La₃AgSiSe₇ (space group P6₃, #173), Sb_{Se} (site 1 of 3), sublattice concentration 1/28
functional: r²SCAN
lattice constant a: 10.92 Å
lattice constant c: 6.147 Å
mean distance from the doped site to its nearest neighbour: 2.465 Å
change in volume per atom: 1.030 %

CaSnO₃(110) (space group Imma, #74), terminated by a half layer of CaO over O, from the bulk band edges
functional: HSE
surface electron affinity: 3.51 eV

InGa₂N₃ (space group Cmc2₁, #36), V_{Ga}, chemical potential limit: equilibrium with host decomposition phases
functional: r2SCAN with HSE06 band edges
remark: further charges may be stable
formation energy with Fermi level at valence band top (charge -3): 11.80 eV

Te20O41 (space group P1)
functional: r²SCAN
formation energy: -1.01 eV per atom